Compound	Symmetry	Functional	Result
Sn2Ni2VY	R3m	DFT (r2SCAN)	volume of the unit cell (hexagonal axes) 339.8 Å³; number of formula units Z 3
ScGe2TaO6	Fm-3m	SevenNet-l3i5 (machine-learned potential)	unit cell volume 517.9 Å³; number of formula units Z 4
Hf6C	P-31m	DFT (r2SCAN)	cell volume V (7 atoms) 141.0 Å³; volume per atom 20.15 Å³
Sn4GeS4Se6	P3m1	r²SCAN+D3(BJ)	unit cell volume 363.3 Å³; number of atoms in the cell 15
Al2AgLiSe4	I-42m	DFT (r2SCAN)	conventional cell volume 380.9 Å³; number of atoms in the cell 16
LiSbWO6	Imma	DFT (r2SCAN)	cell volume V (Z = 4) 532.6 Å³
NiPt2Ti3Ge3	P3m1	r²SCAN+rVV10	unit cell volume 148.7 Å³; number of formula units Z 1
Ta2WCu	Fm-3m	hybrid DFT (HSE06)	unit-cell volume 258.7 Å³; number of formula units Z 4
In3Al5Cu4Fe2	C2	DFT (PBEsol)	unit cell volume 425.3 Å³; number of formula units Z 2; volume per atom 15.19 Å³
TaInBa2O6	Fm-3m	DFT (PBEsol)	unit cell volume 566.9 Å³; number of formula units Z 4
Mo2Ta2O11	R-3m	PBE+D3(BJ)	cell volume (hexagonal axes) 706.6 Å³; number of formula units Z 3
Ni3Sb2S2	R-3m	r²SCAN+rVV10	unit cell volume (hexagonal axes) 347.3 Å³; number of atoms in the cell 21
Pb2Ag2RbF7	Immm	DFT (r2SCAN)	volume of the conventional unit cell 429.1 Å³; number of atoms in the cell 24
YLaO3	P3m1	SevenNet-l3i5 (machine-learned potential)	unit cell volume (5 atoms) 76.53 Å³
MgAg2O2	P-3m1	DFT (r2SCAN)	volume of the conventional unit cell (Z = 16) 968.0 Å³; volume per atom 12.10 Å³
Al2LiNaTe4	I-4	DFT (r2SCAN)	unit-cell volume (16 atoms) 517.9 Å³
LiNbO3-type SnZnO3	-	DFT (r2SCAN)	volume of the unit cell (hexagonal axes) 339.1 Å³; number of atoms in the cell 30
PdNiGe	P4/nmm	BEEF-vdW	volume of the unit cell 84.80 Å³; number of formula units Z 2
SrGeTe2	R-3m	r²SCAN+rVV10	unit-cell volume (hexagonal axes, 12 atoms) 382.0 Å³
Ta2PdS6	C2/m	DFT (PBEsol)	unit cell volume 348.7 Å³; number of atoms in the cell 18
TiPt2Al	Fm-3m	r²SCAN+SOC	cell volume V 242.8 Å³; number of formula units Z 4
Ti3ZrO8	Pm	DFT (LDA)	cell volume V (12 atoms) 205.6 Å³
Fe2Co	Cmmm	vdW-DF2	unit-cell volume 146.8 Å³; number of atoms in the cell 12
Au12As	R-3	DFT (r2SCAN)	volume of the conventional unit cell (hexagonal axes) 689.1 Å³; number of atoms in the cell 39
CdCl2	Fm-3m	PBE+D3(BJ)	volume of the conventional unit cell 276.2 Å³; number of atoms in the cell 12; volume per atom 23.02 Å³
AlPdCu2Se4	I-42m	DFT (r2SCAN)	unit cell volume 345.0 Å³; number of atoms in the cell 16
SnZrBa2O6	P4/mmm	MACE-MPA-0 (machine-learned potential)	volume of the conventional unit cell (Z = 1) 150.4 Å³
AlGa2N3	Imm2	r²SCAN+rVV10+SOC	volume of the unit cell (12 atoms) 131.9 Å³
YP2	P6/mmm	DFT (PBEsol)	unit-cell volume (Z = 1) 54.29 Å³; volume per atom 18.10 Å³
TaS2	R-3m	DFT (LDA)	cell volume (hexagonal axes) 166.6 Å³; number of atoms in the cell 9; volume per atom 18.51 Å³
Ta2Zr2SiGe	Imma	DFT (r2SCAN)	cell volume 441.9 Å³; number of formula units Z 4
SrCa3Zn6Ga2	R3m	DFT (r2SCAN)	unit cell volume (hexagonal axes) 732.2 Å³; number of formula units Z 3